At the r²SCAN+rVV10 level, Tl2HgBr8 (#12) shows a net moment of 0.00 μB per atom. According to r²SCAN, LiTaO3 (P-1) has an elastic constant (C45) of 1.6 GPa, an elastic constant (C46) of 4.1 GPa and an elastic constant (C56) of 1.3 GPa. According to r²SCAN, CoRu (#51) has a largest spin moment within a sphere of 1.68 μB. At the r²SCAN level, KPbF3 (#198) shows an energy above hull of 42 meV/atom, a cohesive energy of 3.93 eV/atom, a density of 4.87 g/cm³ and a formation energy with spin-orbit coupling of -2.599 eV/atom. At the r²SCAN and r²SCAN+rVV10 level, antarcticite (CaCl2·6H2O) shows an electronic permittivity of 2.44, an ionic permittivity of 4.32, a refractive index of 1.56, a birefringence of 0.051, a reflectance below the gap of 0.048 and an electronic polarisability of 15.6 Å³ per formula unit. Measurements on it find a refractive index of 1.495 (antarcticite, single crystal, at 589 nm, along c). According to r²SCAN+rVV10, HgInAlTe4 (#82) has an energy above hull of 0.0 meV/atom, a cohesive energy of 2.87 eV/atom, a density of 6.05 g/cm³ and a formation energy with spin-orbit coupling of -0.418 eV/atom. At the HSE06+D3(BJ) level, Mo2S2SeTe (#8) (-2% biaxial strain parallel to (100)) shows a lowest optical phonon at the zone centre (negative if imaginary) of 121.6 cm⁻¹. According to r²SCAN, LaBiO2Te (#107) has a distance to the next valence band of 0.91 eV. At the r²SCAN+U level, Mg3CoO4 (#65) (T = 600 K) shows a frequency below which heat is carried in 100 nm grains (50%) of 187 cm-1 and a frequency below which heat is carried in 100 nm grains (90%) of 407 cm-1. According to r²SCAN, KScS2 (#166) has an electronic permittivity of 5.11, an ionic permittivity of 7.90, a refractive index of 2.26, a birefringence of 0.367, a reflectance below the gap of 0.150 and an electronic polarisability of 12.7 Å³ per formula unit. At the r²SCAN+U level, Ba2FePtO6 (Fm-3m) shows a shear modulus of 84.4 GPa, a Young's modulus of 216 GPa, a Poisson ratio of 0.28, a density of 7.91 g/cm³, a hydrostatic bulk modulus of 163 GPa and a universal anisotropy index of 0.13. According to r²SCAN, LaMgIn2 (P4/mmm) has a states at the Fermi level of 0.36 per eV per atom. According to r²SCAN, CrFe3Ni12 (P4/mmm) has a plasma frequency of 3.95 eV, a rms Fermi velocity of 3.04 ×10⁵ m/s, a resistivity times mean free path of 12.2 ×10⁻¹⁶ Ω m², a lowest plasma frequency of 3.51 eV, a highest plasma frequency of 4.15 eV and a resistivity times mean free path along best axis of 11.0 ×10⁻¹⁶ Ω m². According to HSE06 with r²SCAN's spin-orbit shift, ZrNCl/GaS bilayer has a calculated lower sheet's gap of 3.30 eV and a calculated upper sheet's gap of 2.88 eV. According to r²SCAN, ordered Ga0.25In0.75As (#164) has an energy of formation of -0.07 eV per atom. According to r²SCAN with HSE06 band edges, a Si_i center in Ga2SiS (#122) has an emission width at 300 K (electron capture at charge +1) of 0.20 eV. According to r²SCAN+rVV10, hexagonal Be (0001)/orthorhombic BaPd (111), coincidence cell 3 has a work of separation of 1.96 J/m², a shortest distance across of 2.16 Å and a contact potential of 2.75 eV. According to r²SCAN, substitutional Se on Ge or Si sites at the Ge/Si(001) interface (1.69 × 10¹⁴ atoms per square centimeter) has an energy relative to the main interface site (in place of Si, in the interior of Si) of -0.02 eV, an energy relative to the main interface site (in place of Si, in the sixth atomic layer of Si) of -0.01 eV, an energy relative to the main interface site (in place of Si, in the third atomic layer of Si) of 0.01 eV, an energy relative to the main interface site (in place of Si, in the second atomic layer of Si) of 0.10 eV, an energy relative to the main interface site (in place of Si, in the first atomic layer of Si) of 0.00 eV and an energy relative to the main interface site (in place of Ge, in the second atomic layer of Ge) of 0.07 eV. According to r²SCAN-L, Cl (#61) (P = 4 GPa) has a mean electron mass of 1.33 electron masses. According to HSE06 + spin-orbit coupling, InxAl1−xP (x = 0.5625)/GaAs grown on Al0.0625Ga0.9375As(001) has an electron barrier from the first layer into the second of -0.218 eV, a hole barrier from the first layer into the second of -0.683 eV, a calculated first layer's gap of 2.20 eV and a calculated second layer's gap of 1.30 eV. According to r²SCAN, CeAc3N4 (#31) has an electrons per atom (filled shells, Ac 5f) of 0.4, a band centre from the Fermi level (filled shells, Ac 5f) of -2.53 eV, an electrons per atom (filled shells, N 2p) of 3.9 and a band centre from the Fermi level (filled shells, N 2p) of -2.51 eV. According to r²SCAN, MgTa2O6 (#150) (remark: signs depend on the cell's orientation) has a piezoelectric strain coefficient (d11) of 0.0 pC/N and a piezoelectric strain coefficient (d14) of 5.1 pC/N. According to r²SCAN, Na2ZrTeS2 (#12) has a mean electron mass of 1.10 electron masses. According to r²SCAN+SOC, CaYSeS (#123) (superlattice period 3 + 3) (remark: doubtful: it includes the strain energy of another functional's geometry) has an energy of formation of -2.25 eV per atom.